{"compound": "AuCuSn2", "space_group": "P3m1", "method": "optB88-vdW", "volume of the conventional unit cell (Z = 3) [Å³]": 260.8}
{"compound": "monoclinic disilver carbonate", "method": "r2SCAN", "cell volume (12 atoms) [Å³]": 150.1}
{"compound": "Ni3Hf2Y2", "space_group": "No. 166", "method": "r2SCAN", "volume of the unit cell (hexagonal axes) [Å³]": 421.4, "number of formula units Z": 3}
{"compound": "GaZn3N", "space_group": "No. 221", "method": "AM05", "cell volume V [Å³]": 69.68, "number of atoms in the cell": 5}
{"compound": "defect chalcopyrite zinc gallium sulfide", "method": "HSE06", "volume of the unit cell (14 atoms) [Å³]": 297.8}
{"compound": "Cu2Be", "space_group": "No. 227", "method": "PBEsol", "cell volume [Å³]": 281.2, "number of atoms in the cell": 24, "volume per atom [Å³]": 11.72}
{"compound": "Nb3In2S6", "space_group": "No. 155", "method": "r2SCAN", "unit cell volume (hexagonal axes, 33 atoms) [Å³]": 745.5}
{"compound": "AlIn3PAs3", "space_group": "No. 6", "method": "PET-OMAD-S (machine-learned potential)", "cell volume [Å³]": 208.4, "number of formula units Z": 1}
{"compound": "GeTe2 (germanium ditelluride)", "space_group": "No. 92", "method": "PBEsol", "conventional cell volume [Å³]": 378.7, "number of atoms in the cell": 12}
{"compound": "SiCo3Ge2", "space_group": "No. 191", "method": "PET-OMat-S (machine-learned potential)", "unit cell volume [Å³]": 81.08, "number of atoms in the cell": 6}
{"compound": "NbRbB2O6", "space_group": "No. 2", "method": "r2SCAN", "unit cell volume (20 atoms) [Å³]": 280.2}
{"compound": "Ni(HNO3)(NO3)2", "space_group": "P1", "method": "r2SCAN+U+rVV10", "unit-cell volume (Z = 1) [Å³]": 144.5}
{"compound": "PbZrMg2O6", "space_group": "No. 146", "method": "r2SCAN", "cell volume V (hexagonal axes, 30 atoms) [Å³]": 352.7}
{"compound": "HgZnCd4S4Se2", "space_group": "No. 8", "method": "PBEsol", "cell volume V [Å³]": 599.9, "number of atoms in the cell": 24}
{"compound": "Sn5Ge3Si2", "space_group": "R3m", "method": "GFN1-xTB (tight binding)", "volume of the conventional unit cell (hexagonal axes, 30 atoms) [Å³]": 848.9}
{"compound": "HfZrCN", "space_group": "No. 8", "method": "CHGNet 0.3.0 (machine-learned potential)", "volume of the unit cell (16 atoms) [Å³]": 198.2, "volume per atom [Å³]": 12.39}
{"compound": "Mg2ScPt3", "space_group": "P4/mmm", "method": "HSE06", "cell volume [Å³]": 97.84, "number of formula units Z": 1, "volume per atom [Å³]": 16.31}
{"compound": "Bi2Se3", "space_group": "Pnma", "method": "CHGNet 0.3.0+D3(BJ) (machine-learned potential)", "unit cell volume (20 atoms) [Å³]": 524.6}
{"compound": "SnCrS2", "space_group": "No. 12", "method": "r2SCAN", "cell volume [Å³]": 167.0, "number of atoms in the cell": 8, "volume per atom [Å³]": 20.88}
{"compound": "NiVSi3", "space_group": "No. 10", "method": "r2SCAN", "remark": "doubtful", "unit-cell volume [Å³]": 141.7, "number of atoms in the cell": 10}
{"compound": "HBO", "space_group": "No. 155", "method": "r2SCAN", "unit cell volume (hexagonal axes, Z = 9) [Å³]": 376.1}
{"compound": "TiMg2SiO6", "space_group": "No. 146", "method": "PBE", "cell volume (hexagonal axes, 30 atoms) [Å³]": 292.2}
{"compound": "SrC2 (strontium acetylide)", "space_group": "No. 63", "method": "r2SCAN", "unit-cell volume (Z = 4) [Å³]": 181.1, "volume per atom [Å³]": 15.09}
{"compound": "CrTi6C4Al", "space_group": "No. 187", "method": "PET-OMat-S (machine-learned potential)", "conventional cell volume [Å³]": 149.0, "number of atoms in the cell": 12}
{"compound": "Ni4Pd4Co", "space_group": "No. 139", "method": "PET-OMat-S (machine-learned potential)", "volume of the conventional unit cell [Å³]": 233.5, "number of atoms in the cell": 18}
{"compound": "OsV2", "space_group": "No. 164", "method": "SevenNet-l3i5 (machine-learned potential)", "conventional cell volume (Z = 1) [Å³]": 40.68}
{"compound": "ZrCu2Cd", "space_group": "Fm-3m", "method": "MACE-MPA-0 (machine-learned potential)", "unit-cell volume [Å³]": 265.3, "number of formula units Z": 4, "volume per atom [Å³]": 16.58}
{"compound": "AlGaRu4Sc2", "space_group": "No. 123", "method": "PBEsol", "cell volume [Å³]": 116.4, "number of formula units Z": 1}
{"compound": "BeLa2SrN3", "space_group": "No. 123", "method": "PBEsol", "volume of the unit cell (Z = 1) [Å³]": 117.3}
{"compound": "Cu2InAlO4", "space_group": "C2/m", "method": "SevenNet-0+D3(BJ) (machine-learned potential)", "unit cell volume [Å³]": 191.5, "number of atoms in the cell": 16}
{"compound": "Zn3LuCsSe5", "space_group": "No. 160", "method": "r2SCAN", "unit cell volume (hexagonal axes) [Å³]": 782.4, "number of formula units Z": 3}
{"compound": "SbTeSe", "space_group": "P-1", "method": "PBEsol", "remark": "doubtful: the k-mesh, or the interpolation on it, may be too coarse", "cell volume (6 atoms) [Å³]": 172.5, "volume per atom [Å³]": 28.75}